## silicon yttrium lanthanum oxynitride glass (Si0.44Y0.42La0.14O0.933N0.525)
HSE06 results
remark: a learned potential made the glass
computed gap with tail states: 4.183 eV

## Si0.57Y0.43Ox glass
HSE06 results
remark: a learned potential made the glass
computed gap with tail states: 5.753 eV

## silicon yttrium oxynitride glass (Si0.86Y0.14O1.681N0.166)
HSE06 results
remark: a learned potential made the glass
computed gap with tail states: 5.027 eV

## silicon aluminum oxynitride glass (Si0.52Al0.48O1.392N0.246)
r2SCAN results
remark: a learned potential made the glass
computed gap with tail states: 3.753 eV

## silicon yttrium lanthanum oxynitride glass (Si0.4Y0.4La0.2O1.258N0.295)
HSE06 results
remark: a learned potential made the glass
computed gap with tail states: 4.384 eV